First-principles data

Experimentally, ScN (Fm-3m) has a Debye temperature of 721 K. When rock-salt ScN (Fm-3m) is calculated with r²SCAN, the longitudinal speed of sound in a polycrystal is 10.13 km/s, the transverse speed of sound in a polycrystal is 6.280 km/s and the elastic Debye temperature is 914.2 K.

When PtTi (P213) (fixed PtAl cell) is calculated with PET-OMat-S (machine-learned potential), the longitudinal speed of sound in a polycrystal is 4.622 km/s, the transverse speed of sound in a polycrystal is 1.355 km/s and the elastic Debye temperature is 187.2 K.

We ran PET-MAD-S 1.6 (machine-learned potential) on TiTaWCu (F-43m) and found that its longitudinal speed of sound in a polycrystal is 4.352 km/s, its transverse speed of sound in a polycrystal is 2.058 km/s and its elastic Debye temperature is 277.0 K.

We ran PET-OMat-S (machine-learned potential) on Lu6In2N (Fm-3m) and found that its longitudinal speed of sound in a polycrystal is 3.537 km/s, its transverse speed of sound in a polycrystal is 2.093 km/s and its elastic Debye temperature is 240.9 K.